Q: What does r2SCAN+rVV10 shifted to the HSE06 gap give for Cs2RuCl6 [Fm-3m]?
A: The long-wavelength refractive index is 1.94, the electronic dielectric constant is 3.76, the n at 589 nm is 1.79, the direct absorption edge (α = 1 μm⁻¹) is 1.90 eV, the calculated onset–gap separation (E_onset − E_gap) is 0.16 eV and the direct absorption edge (α = 10 μm⁻¹) is 1.96 eV.

Q: What does r2SCAN+U give for VF2 [P42/mnm]?
A: The mean Bader basin volume V_Bader of V is 10.5 Å³ and the mean Bader basin volume V_Bader of F is 13.5 Å³.